Computed values

monoclinic Ca2Ga3Si [#8] by r2SCAN meta-GGA → wavelength of the reflectance dip 570 nm, dip reflectivity R_dip 47 %